DFT results

Pd₆In (No. 148) by PET-OMat-S (machine-learned potential) -> unit cell volume (hexagonal axes) 338.8 Å³, number of formula units Z 3, volume per atom 16.13 Å³
Cu4Sn2Te5S (P1) by SevenNet-0 (machine-learned potential) -> unit cell volume 334.5 Å³, number of formula units Z 1
HfCu (No. 129) by HISS -> unit cell volume 68.17 Å³, number of formula units Z 2
LaRh₂SiAs (No. 107) by r2SCAN -> unit cell volume 179.6 Å³, number of atoms in the cell 10
ScVN₂ (No. 227) by r2SCAN -> unit cell volume 640.6 Å³, number of atoms in the cell 64
orthorhombic perovskite LaCrO₃ by r2SCAN -> unit cell volume (Z = 4) 234.8 Å³
InAl2PSb2 (P3m1) by PBEsol -> unit cell volume (Z = 1) 166.5 Å³
MgZnO₂ (No. 12) by SevenNet-0 (machine-learned potential) -> unit cell volume 158.4 Å³, number of formula units Z 4, volume per atom 9.901 Å³
Ca₃Pt₃Ni₂PdGe₆ (No. 22) by r2SCAN -> unit cell volume 1082 Å³, number of formula units Z 4
PrPd₂Si₂ (No. 139) by r2SCAN -> unit cell volume 178.9 Å³, number of atoms in the cell 10
YCoTiI₇ (No. 5) by r2SCAN+U+rVV10 -> unit cell volume 1689 Å³, number of atoms in the cell 40
Sr₂TiVO₆ (No. 123) by r2SCAN -> unit cell volume (10 atoms) 116.3 Å³, volume per atom 11.63 Å³